First-principles data

Calculations on Y₂RuIr [P4/mmm, No. 123] with r²SCAN yield an E_above_hull of 52 meV atom⁻¹, a cohesive energy of the solid of 6.01 eV atom⁻¹, a total density of states (TDOS) at E_F of 0.44 per eV per atom, an unenhanced Sommerfeld coefficient γ of 4.20 mJ/(mol K²), a ρ of 9.93 g/cm3 and a formation energy E_f calculated with spin–orbit coupling (SOC) of -0.580 eV atom⁻¹.

With r²SCAN, we obtain for Mg₃Zn₁₁ [Immm, No. 71] an E_above_hull of 60 meV atom⁻¹, a cohesive energy of the solid of 1.57 eV atom⁻¹, a total density of states (TDOS) at E_F of 0.26 per eV per atom, an unenhanced Sommerfeld coefficient γ of 8.5 mJ/(mol K²) and a ρ of 5.91 g/cm3.